- Ti4CoAg [P4/mmm]: HSE06 (remark: doubtful: the run may have ended in a false, metastable or unconverged electronic or spin state) lowest optical-branch frequency at the BZ center (negative for an imaginary mode) 16.61 cm-1
- Cu2InFeSe4 [I-42m]: PET-OMat-S (machine-learned potential) lowest optical-branch frequency at the BZ center (negative for an imaginary mode) 62.61 cm-1
- Zr2NiP [Amm2]: PBEsol lowest optical-branch frequency at the BZ center (negative for an imaginary mode) 160.7 cm-1, e-ph coupling constant 0.439, mean free path of electrons at 300 K 2.897 nm
- ZrAuAl [F-43m]: LDA lowest optical-branch frequency at the BZ center (negative for an imaginary mode) 200.7 cm-1
- In2Ga5N7 [R3m]: r2SCAN lowest optical-branch frequency at the BZ center (negative for an imaginary mode) 50.27 cm-1
- RhCu4Al5 [P4/mmm]: PBEsol lowest optical-branch frequency at the BZ center (negative for an imaginary mode) 78.78 cm-1
- AgCuHgSiSe4 [I-4]: PET-OMAD-S (machine-learned potential) lowest optical-branch frequency at the BZ center (negative for an imaginary mode) 28.90 cm-1, directionally averaged lattice thermal conductivity κL at 300 K 0.738 W/mK, κ_lat ⊥ c at 300 K 0.782 W/mK, phonon thermal conductivity along the c-axis at 300 K 0.651 W/mK, mean κ_lat of the monoisotopic crystal at T = 300 K 0.741 W/mK
- SrCoAl6 [P4/mmm]: PBEsol lowest optical-branch frequency at the BZ center (negative for an imaginary mode) 97.91 cm-1, phonon-limited basal-plane resistivity at 300 K 11.77 μΩ cm, e-ph resistivity at 300 K (I ∥ c) 22.91 μΩ cm, e-ph coupling constant 0.291, mean free path of electrons at 300 K 10.47 nm
- La2HfZrGe2 [Immm]: r2SCAN lowest optical-branch frequency at the BZ center (negative for an imaginary mode) 71.03 cm-1
- AlNbO4 [Pnc2]: r2SCAN+D3(BJ)-ATM lowest optical-branch frequency at the BZ center (negative for an imaginary mode) 147.7 cm-1, average high-frequency dielectric constant 4.681, isotropically averaged refractive index n(λ → ∞) 2.164
- Ga3AlAs3Sb [R3m], shear strain of +1.2% between the [0001] and [1-100] directions: GFN1-xTB (tight binding) lowest optical-branch frequency at the BZ center (negative for an imaginary mode) 13.69 cm-1
- TaNi2Al [Fm-3m], -0.5% biaxial strain in the (001) plane: EAM (force field) lowest optical-branch frequency at the BZ center (negative for an imaginary mode) 180.7 cm-1
- AgCd2TlSe4 [I-42m]: r2SCAN lowest optical-branch frequency at the BZ center (negative for an imaginary mode) 32.79 cm-1, directionally averaged lattice thermal conductivity κL at 300 K 2.209 W/mK, κ_lat ⊥ c at 300 K 2.157 W/mK, phonon thermal conductivity along the c-axis at 300 K 2.313 W/mK, mean κ_lat of the monoisotopic crystal at T = 300 K 2.220 W/mK
- AuO2F6 [P-1], at 2 GPa: CHGNet 0.3.0+D3(BJ) (machine-learned potential) lowest optical-branch frequency at the BZ center (negative for an imaginary mode) 68.26 cm-1
- antiperovskite Lu3AlC [Pm-3m]: AM05 lowest optical-branch frequency at the BZ center (negative for an imaginary mode) 80.63 cm-1
- Sc4CoAu2Ga [R-3m]: PBEsol lowest optical-branch frequency at the BZ center (negative for an imaginary mode) 15.47 cm-1
- delafossite LaCuO2: r2SCAN lowest optical-branch frequency at the BZ center (negative for an imaginary mode) 114.8 cm-1, average high-frequency dielectric constant 4.570, isotropically averaged refractive index n(λ → ∞) 2.138, extraordinary minus ordinary refractive index -0.138
- Ag5InF8 [I-4]: SevenNet-0 (machine-learned potential) lowest optical-branch frequency at the BZ center (negative for an imaginary mode) 32.33 cm-1
- BaS2 [Immm], (010)-plane biaxial strain: +2.4%: GAM lowest optical-branch frequency at the BZ center (negative for an imaginary mode) 88.08 cm-1
- V5Pd [Cmmm], ε_[001] = -1.5%, uniaxial: SevenNet-l3i5 (machine-learned potential) lowest optical-branch frequency at the BZ center (negative for an imaginary mode) -61.21 cm-1
- LaPt2Cd2 [I4/mmm]: MACE-MPA-0 (machine-learned potential) lowest optical-branch frequency at the BZ center (negative for an imaginary mode) 48.67 cm-1
- AlHf2Ti [P4/mmm], keeping the HgHf2Ti lattice: PBEsol lowest optical-branch frequency at the BZ center (negative for an imaginary mode) 83.44 cm-1
- CuSnS3 [R-3], -2.25% uniaxial strain along [0001], other dimensions held: rVV10 lowest optical-branch frequency at the BZ center (negative for an imaginary mode) 54.66 cm-1
- VRu3 [Pmm2]: PBEsol lowest optical-branch frequency at the BZ center (negative for an imaginary mode) 120.2 cm-1
- Si7C [I-42m]: r2SCAN lowest optical-branch frequency at the BZ center (negative for an imaginary mode) 184.1 cm-1, directionally averaged lattice thermal conductivity κL at 300 K 96.97 W/mK, κ_lat ⊥ c at 300 K 101.5 W/mK, phonon thermal conductivity along the c-axis at 300 K 88.00 W/mK, mean κ_lat of the monoisotopic crystal at T = 300 K 102.4 W/mK
- Ba2MgCrO6 [Fm-3m]: HSE06 lowest optical-branch frequency at the BZ center (negative for an imaginary mode) 127.8 cm-1
- NbAg3 [P4/nmm]: r2SCAN lowest optical-branch frequency at the BZ center (negative for an imaginary mode) 60.18 cm-1
- MgCdTeS [Pm]: HSE06 lowest optical-branch frequency at the BZ center (negative for an imaginary mode) 28.87 cm-1
- 8H-SiC, (0001)-plane biaxial strain: -0.5%: PBEsol lowest optical-branch frequency at the BZ center (negative for an imaginary mode) 109.5 cm-1, directionally averaged lattice thermal conductivity κL at 300 K 371.8 W/mK, κ_lat ⊥ c at 300 K 417.4 W/mK, phonon thermal conductivity along the c-axis at 300 K 280.6 W/mK, mean κ_lat of the monoisotopic crystal at T = 300 K 422.2 W/mK [experiment: unstrained SiC (4H, P63mc): thermal conductivity 345 W/(m K) (single crystal, along c, 300 K, semi-insulating); unstrained SiC (6H, P63mc): thermal conductivity 4.9 W/(cm K), or 490 W/(m K) (298 K); unstrained SiC (α, P63mc): thermal conductivity 490 W/(m K) (in the basal plane)]
- Ga5PAs4 [R3m]: r2SCAN lowest optical-branch frequency at the BZ center (negative for an imaginary mode) 47.71 cm-1, directionally averaged lattice thermal conductivity κL at 300 K 34.08 W/mK, κ_lat ⊥ c at 300 K 37.43 W/mK, mean κ_lat of the monoisotopic crystal at T = 300 K 34.83 W/mK [experiment: GaP0.2As0.8 (alloy, F-43m): thermal conductivity 20 W/(m K) (polycrystal, 273 K, Te-, Se- or Si-doped, n = 2-4e18 cm-3)]
- Rb2HfCl6 [R-3]: r2SCAN lowest optical-branch frequency at the BZ center (negative for an imaginary mode) 20.39 cm-1, average high-frequency dielectric constant 2.766, isotropically averaged refractive index n(λ → ∞) 1.663, extraordinary minus ordinary refractive index 0.000
- Lu4AuCu2Ga [R-3m]: PBEsol lowest optical-branch frequency at the BZ center (negative for an imaginary mode) 57.12 cm-1